O3-NaVO2 / rSCAN (remark: not the ground state) / magnetic moment per formula unit: 2.0 μB
rhombohedral Cr2AlNbSe6 [R3] / GGA-PBEsol (remark: another spin order may be lower) / magnetic moment: 4.03 μB per formula unit